Task: estimate the DFT-r2SCAN result for Zr<sub>3</sub>TaC<sub>2</sub>N<sub>2</sub> in No. 166.
Answer: ħω_p 6.62 eV, v<sub>F</sub>,rms 8.34 ×10⁵ m/s, λ × ρ<sub>0</sub> 9.74 ×10⁻¹⁶ Ω m², smallest intraband plasma frequency 6.37 eV, maximum plasma frequency 6.74 eV and electrical resistivity times electron mean free path (ρ·λ) for transport along the best axis 9.44 ×10⁻¹⁶ Ω m²

Task: estimate the DFT-r2SCAN result for SrCaAg<sub>2</sub>AsP in No. 164 (-1.5% biaxial strain in the (0001) plane).
Answer: computed band gap E<sub>g</sub> 0.31 eV

Task: estimate the r2SCAN+U result for KCu<sub>4</sub>(PO<sub>4</sub>)<sub>3</sub> in No. 2.
Answer: shortest P–O distance 1.50 Å, shortest Cu–O distance 1.89 Å and shortest K–O distance 2.69 Å

Task: estimate the DFT-r2SCAN result for a random substitutional alloy of Fe<sub>0.25</sub>Co<sub>0.75</sub>Sn<sub>2</sub> in No. 140.
Answer: volume per atom 18.5 Å^3/atom